## double perovskite Sr2ScSbO6 (space group P2_1/c), W at the Sb position (WSb)
r2SCAN with HSE06 band edges results
remark: further charges may be stable
unpaired electrons (charge +1): 0.00
unpaired electrons (charge 0): 1
unpaired electrons (charge -1): 2

## Sr2SnO4 (space group Cmce), Li on Sr's site
r2SCAN with HSE06 band edges results
unpaired electrons (charge +1): 0.00
unpaired electrons (charge 0): 1
unpaired electrons (charge -1): 0.00

## BaCaO2 (space group Pnma), La at the Ba position (LaBa)
r2SCAN with HSE06 band edges results
remark: further charges may be stable
unpaired electrons (charge +1): 0.00
unpaired electrons (charge 0): 1

## Rb2Pt3S4 (space group Fmmm), interstitial Pt (Pt_i)
r2SCAN+rVV10 with HSE06 band edges results
unpaired electrons (charge +2): 0.00
unpaired electrons (charge +1): 1
unpaired electrons (charge 0): 0.00